Within PET-OMAD-S (machine-learned potential), δ′-LiAl₃ in Pm3̄m is found to have a lowest ω_opt(Γ) (< 0 if imaginary) of 216.5 cm-1, a mean coefficient of linear thermal expansion at T = 300 K of 15.29 ppm/°C, a Grüneisen parameter at 300 K of 1.186, a C_p at 300 K of 90.36 J/(mol K) and a standard entropy at 298.15 K of 97.56 J/(mol K).
Be5Pd in F-43m was studied in LDA, where its lowest ω_opt(Γ) (< 0 if imaginary) equals 288.5 cm-1, its mean coefficient of linear thermal expansion at T = 300 K equals 10.39 ppm/°C, its Grüneisen parameter at 300 K equals 1.538, its C_p at 300 K equals 103.74 J/(mol K) and its standard entropy at 298.15 K equals 79.44 J/(mol K).